Within PBEsol, monoclinic La3AsS3 [P21/m] is found to have a cell volume V of 391.6 Å³, a number of atoms in the cell of 14 and a volume per atom of 27.97 Å³.
rhombohedral SnCd6S3Se4 [R3m] was studied in PET-OMAD-S (machine-learned potential), where its cell volume V (hexagonal axes) equals 912.3 Å³ and its number of atoms in the cell equals 42.
tetragonal La2Ga2AlAs5 [I-4m2] was studied in HSE06, where its cell volume V (Z = 2) equals 577.7 Å³.
gamma-In2Se3 was studied in r²SCAN+rVV10, where its cell volume V equals 866.4 Å³ and its number of formula units Z equals 6.